DFT-r2SCAN gives ordered In0.4Al0.6As0.6P0.4 (space group Imm2) (pressure: 6 GPa) a first-shell P bond distance (max.) of 2.482 angstrom and a ΔV/V of -6.805 %.